Computed values

compound  theory  unit cell volume [Å³]  number of atoms in the cell
antiperovskite Sc3BIn  PET-OMAD-S (machine-learned potential)  99.62  5